r²SCAN predicts that the (110) surface of K4Nb2Si8O23 in P-1 (ending in O over K, KO, Si and O) has an energy of filled surface states above the top of the valence band of 1.29 eV and a direction-averaged surface stress (tensile positive) of 0.9 N/m. r2SCAN+U predicts that the (110) face of VZnO3 in Cmcm, orthorhombic (top layer Zn, then 3 O) has an energy of filled surface states above the top of the valence band of 0.12 eV, a lowest empty surface level below the bottom of the conduction band of 0.12 eV and a direction-averaged surface stress (tensile positive) of -1.2 N/m. r²SCAN predicts that the (110) surface of Gd2Ti2O7 in Fd-3m (ending in half a plane of GdTi over 2 O) has an energy of filled surface states above the top of the valence band of 0.21 eV and a direction-averaged surface stress (tensile positive) of 1.2 N/m. r²SCAN gives the (100) face of Sn7TiO16 in Immm, orthorhombic (top layer 4 O, then TiSn7O8) an energy of filled surface states above the top of the valence band of 0.57 eV, a lowest empty surface level below the bottom of the conduction band of 0.32 eV and a direction-averaged surface stress (tensile positive) of 0.7 N/m. r²SCAN predicts that the (100) surface of rutile-type PdF2 in P42/mnm (ending in F over Pd) has an energy of filled surface states above the top of the valence band of 0.37 eV, a lowest empty surface level below the bottom of the conduction band of 0.52 eV and a direction-averaged surface stress (tensile positive) of 1.0 N/m. r2SCAN+U predicts that the (101) surface of CaFe2O4 in Pnma (ending in O (out of FeO) over O, Fe (out of FeO) and Ca) has an energy of filled surface states above the top of the valence band of 1.13 eV, a lowest empty surface level below the bottom of the conduction band of 0.22 eV and a direction-averaged surface stress (tensile positive) of 1.0 N/m.